We ran r2SCAN+U on cuprous chromite in No. 12 and found that its VB1–VB2 splitting in the spin channel of the VBM is 0.00 eV.
We ran r2SCAN+rVV10 on Rb2TcBr2Cl4 in No. 139 and found that its VB1–VB2 splitting in the spin channel of the VBM is 0.00 eV.
When Gd3(BO3)S3 in No. 2 is calculated with r2SCAN, the VB1–VB2 splitting in the spin channel of the VBM is 0.17 eV.
When K4Ac3PuS8 in R-3m is calculated with r2SCAN+rVV10, the VB1–VB2 splitting in the spin channel of the VBM is 0.11 eV and the energy distance to the opposite-spin VBM is 1.49 eV.
We ran r2SCAN+rVV10 on HgRuBr2F4 in No. 12 and found that its VB1–VB2 splitting in the spin channel of the VBM is 0.61 eV.
When PdAuF5 in No. 2 is calculated with r2SCAN, the VB1–VB2 splitting in the spin channel of the VBM is 0.56 eV.
We ran r2SCAN+U on CaCo(AsO4)F in No. 15 and found that its VB1–VB2 splitting in the spin channel of the VBM is 0.00 eV.
We ran r2SCAN+U on Ba2GaMoO6 in No. 139 and found that its VB1–VB2 splitting in the spin channel of the VBM is 1.23 eV.
We ran r2SCAN on Rb2LiAgF6 in Fm-3m and found that its VB1–VB2 splitting in the spin channel of the VBM is 0.17 eV.
When Tl2Hg2UI6 in No. 12 is calculated with r2SCAN+rVV10, the VB1–VB2 splitting in the spin channel of the VBM is 0.06 eV.
We ran r2SCAN+rVV10 on Cs3Pd2Cl7 in No. 139 and found that its VB1–VB2 splitting in the spin channel of the VBM is 0.00 eV.
When RbNa2CeBr6 in R3 is calculated with r2SCAN+U, the VB1–VB2 splitting in the spin channel of the VBM is 1.34 eV and the energy distance to the opposite-spin VBM is 1.34 eV.
When Sr2PbMnCl8 in No. 10 is calculated with r2SCAN+U+rVV10, the VB1–VB2 splitting in the spin channel of the VBM is 0.00 eV.
We ran r2SCAN+rVV10 on C14H13CoNO7 in No. 2 and found that its VB1–VB2 splitting in the spin channel of the VBM is 0.00 eV and its energy distance to the opposite-spin VBM is 0.84 eV.
We ran r2SCAN+U on Ba2NiRhO6 in No. 225 and found that its VB1–VB2 splitting in the spin channel of the VBM is 0.01 eV.
When hollandite-type manganese dioxide is calculated with r2SCAN+U, the VB1–VB2 splitting in the spin channel of the VBM is 0.28 eV.
We ran r2SCAN+U+rVV10 on MnAl2I4Br4 in No. 12 and found that its VB1–VB2 splitting in the spin channel of the VBM is 0.22 eV.
When KEuPSe4 in No. 62 is calculated with r2SCAN+rVV10, the VB1–VB2 splitting in the spin channel of the VBM is 0.00 eV and the energy distance to the opposite-spin VBM is 1.77 eV.
We ran r2SCAN+U on FeInO3 in No. 148 and found that its VB1–VB2 splitting in the spin channel of the VBM is 0.00 eV.
When Rb2PuBr2Cl4 in No. 12 is calculated with r2SCAN+rVV10, the VB1–VB2 splitting in the spin channel of the VBM is 0.24 eV.
When TlPuS2 in No. 194 is calculated with r2SCAN+rVV10, the VB1–VB2 splitting in the spin channel of the VBM is 0.51 eV.
We ran r2SCAN+rVV10 on Tl4La3NpS8 in R-3m and found that its VB1–VB2 splitting in the spin channel of the VBM is 0.01 eV.
We ran r2SCAN+U on MnTaO3F in No. 2 and found that its VB1–VB2 splitting in the spin channel of the VBM is 0.02 eV.
When C14H14CoO7 in No. 15 is calculated with r2SCAN+rVV10, the VB1–VB2 splitting in the spin channel of the VBM is 0.18 eV.